Simulation summary

[r2SCAN+rVV10] tetragonal La5GeS4 (I4/m): interband ε2 (0.5 eV) = 19, interband ε2 (0.75 eV) = 6.0, interband ε2 (1 eV) = 2.8, interband ε2 (1.25 eV) = 2.3, interband ε2 (1.5 eV) = 4.0, interband ε2 (2 eV) = 5.4
[r2SCAN meta-GGA] Ti4GeC3 MAX phase: interband ε2 (3 eV) = 15, interband ε2 (5 eV) = 11
[r2SCAN meta-GGA] La6RuIrPt2 (R3): interband ε2 (0.5 eV) = 51, interband ε2 (0.75 eV) = 38, interband ε2 (1 eV) = 32, interband ε2 (1.25 eV) = 28, interband ε2 (1.5 eV) = 22, interband ε2 (2 eV) = 16
[r2SCAN+U] trigonal MoMn2Sr3O9 (P-3m1): interband ε2 (0.5 eV) = 17, interband ε2 (0.75 eV) = 7.6, interband ε2 (1 eV) = 3.7, interband ε2 (1.25 eV) = 4.5, interband ε2 (1.5 eV) = 3.7, interband ε2 (2 eV) = 4.2
[r2SCAN meta-GGA] tetragonal Al4NiMn3 (P4/mmm): interband ε2 (3 eV) = 13, interband ε2 (5 eV) = 8.9
[r2SCAN meta-GGA] rhombohedral AgPt2Fe (R-3m): interband ε2 (3 eV) = 12, interband ε2 (5 eV) = 5.6
[r2SCAN meta-GGA] hexagonal InPtHf (P-62c): interband ε2 (0.5 eV) = 25, interband ε2 (0.75 eV) = 13, interband ε2 (1 eV) = 22, interband ε2 (1.25 eV) = 26, interband ε2 (1.5 eV) = 28, interband ε2 (2 eV) = 26
[r2SCAN meta-GGA] tetragonal Ni12SiSb3 (P4/mmm): interband ε2 (3 eV) = 9.0, interband ε2 (5 eV) = 8.4